DFT results

According to N12, intermetallic Ni9AlSn2 [#123] has a unit-cell volume (12 atoms) of 143.4 Å³. At the DFT-r2SCAN level, intermetallic Cs2PtHg [#63] shows a volume of the conventional unit cell of 641.3 Å³, a number of formula units Z of 4 and a volume per atom of 40.08 Å³. According to Stillinger-Weber (force field), Cd4Zn3S6Se [#160] has a cell volume V (hexagonal axes) of 962.1 Å³ and a number of atoms in the cell of 42. According to DFT-PBEsol, intermetallic NbW [#166] has a volume of the conventional unit cell (hexagonal axes, Z = 3) of 101.8 Å³ and a volume per atom of 16.97 Å³. According to PET-OMat-S (machine-learned potential), ordered Ge0.3Si0.7 [#8] has a unit cell volume of 425.7 Å³, a number of atoms in the cell of 20 and a volume per atom of 21.28 Å³. According to PET-OMat-S (machine-learned potential), stannite Cu2MnSnS4 has a unit cell volume of 329.2 Å³, a number of formula units Z of 2 and a volume per atom of 20.58 Å³. According to DFT-PBEsol, In3Al2SbTe6 [#12] has a unit cell volume of 684.3 Å³, a number of atoms in the cell of 24 and a volume per atom of 28.51 Å³. At the PET-OMat-S (machine-learned potential) level, LaLuAl2O6 [I-42m] shows a volume of the conventional unit cell (20 atoms) of 211.8 Å³. According to DFT-r2SCAN, the lanthanum zinc titanium oxide La2ZnTiO6 [#225] has a cell volume of 485.6 Å³ and a number of atoms in the cell of 40. According to DFT-PBEsol, the indium gallium aluminum phosphide In2GaAl2P5 [#160] has a unit cell volume (hexagonal axes) of 668.6 Å³, a number of formula units Z of 3 and a volume per atom of 22.29 Å³. At the DFT-r2SCAN level, SrGeO4H2 [#122] shows a cell volume V (Z = 4) of 361.0 Å³. According to rVV10, the molybdenum tungsten telluride MoW3Te8 [#8] has a volume of the unit cell of 1297 Å³ and a number of formula units Z of 4. According to DFT-r2SCAN, Ba4GaO [Cmcm] has a unit-cell volume (Z = 4) of 887.0 Å³. According to DFT-r2SCAN, BaZrO3 [I4/mcm] has a cell volume (Z = 4) of 297.4 Å³ and a volume per atom of 14.87 Å³. According to DFT (LDA), PbZnSSe [#186] has a unit cell volume of 192.5 Å³ and a number of atoms in the cell of 8. At the DFT-PBEsol level, AlB2-type HfB2 [P6/mmm] shows a unit cell volume of 29.36 Å³ and a number of atoms in the cell of 3. At the r2SCAN+rVV10 level, Lu6N3S2O [C2/m] shows a cell volume of 359.5 Å³, a number of atoms in the cell of 24 and a volume per atom of 14.98 Å³. According to rigid-ion Morse (force field), MgZnGeSi2O8 [#8] has a unit cell volume (Z = 2) of 269.2 Å³. At the DFT-HSE06 level, Cd5ZnS4Se2 [#25] shows a cell volume V of 307.6 Å³ and a number of atoms in the cell of 12. According to DFT-PBEsol, In2Ga2PAs2Sb [#6] has a cell volume (8 atoms) of 209.1 Å³ and a volume per atom of 26.14 Å³. At the DFT-PBEsol level, the calcium gallium germanide Ca2Ga3Ge [#8] shows a cell volume of 248.2 Å³ and a number of atoms in the cell of 12. According to DFT-r2SCAN, TaRh2Ni [P4/mmm] has a volume of the conventional unit cell (Z = 1) of 54.77 Å³. According to WC, LiGaS2 [I-42d] has a unit cell volume (16 atoms) of 322.0 Å³ and a volume per atom of 20.13 Å³. According to DFT-r2SCAN, the magnesium hafnium zirconium nitride Mg2HfZr3N6 [#12] has a unit cell volume of 275.4 Å³ and a number of atoms in the cell of 24.